Calculated properties

crystal  functional  volume of the conventional unit cell [Å³]  number of formula units Z  volume per atom [Å³]
B2 YZn  SevenNet-0 (machine-learned potential)  45.94  1  22.97